First-principles data

[DFT (r2SCAN)] La2ZrCo9 (R-3m): lanthanum electric field gradient (V_zz) = -10.9 ×10²¹ V/m², La-site field-gradient asymmetry parameter = 0.00, modulus of the lanthanum nuclear quadrupole coupling e²Qq/h = 54.2 MHz, highest nuclear quadrupole resonance frequency of lanthanum = 11.6 MHz, zirconium electric field gradient (V_zz) = 7.78 ×10²¹ V/m², Zr-site field-gradient asymmetry parameter = 0.00
[r2SCAN+rVV10 shifted to the HSE06 gap] K5PPo (P4/mmm): calculated energy difference ΔE (absorption onset minus band gap) = 0.14 eV, photon energy at which the direct absorption coefficient reaches 10 μm⁻¹ = 2.27 eV, α_dir(589 nm) = 8.2 per μm, ideal solar conversion efficiency of a 0.5 micron thick PV cell without phonon-assisted absorption = 22.0 %
[r2SCAN+rVV10] LaIr4Sn2GeSb9 (P1): calculated energy gap = 0.40 eV
[r2SCAN+rVV10] C9H7FO2S (P-1): elastic stiffness C44 = 7.3 GPa, elastic stiffness C55 = 8.5 GPa, elastic stiffness C66 = 8.2 GPa, elastic stiffness C14 = -2.0 GPa, elastic stiffness C15 = -4.9 GPa, elastic stiffness C16 = 1.7 GPa
[r2SCAN+rVV10] PbTe(100) [Fm-3m]/NaScO2(10-14) [R-3m]: W_sep = 0.445 J/m^2, shortest film–substrate distance = 2.63 Å, interface dipole potential = 1.23 eV
[hybrid DFT (HSE06)] Tl2FeFCl3 (Immm) (remark: not the ground state): total magnetic moment per atom = 0.57 μB per atom
[DFT (r2SCAN)] Lu7YO12 (I2_12_12_1) (remark: signs depend on the cell's orientation): piezoelectric strain constant d14 = 0.4 pC/N, piezoelectric strain constant d25 = 0.2 pC/N, piezoelectric strain constant d36 = 0.1 pC/N
[DFT (r2SCAN)] Na3Mn3CrSe8 (R-3m): enthalpy of formation = -0.96 eV/atom